lithium iodide (LiI) (space group P63/mmc), temperature: 300 by self-consistent phonons (a learned potential corrected by PBEsol, on DFT's structure as the potential relaxed it when warm) -> vibrational entropy at 300 K by SCPH in a potential corrected to PBEsol 82.0 J/(mol K), T_min for dynamical stability (SCPH, PBEsol-corrected MLIP) 0.0 K; vs lab value: LiI (Fm-3m): standard entropy = 85.7 J/(mol K) (298 K)
ScRbSi (space group P4/nmm), temperature: 300 by self-consistent phonons (a learned potential corrected by PBEsol, on DFT's structure as the potential relaxed it when warm) -> vibrational entropy at 300 K by SCPH in a potential corrected to PBEsol 112.5 J/(mol K), T_min for dynamical stability (SCPH, PBEsol-corrected MLIP) 0.0 K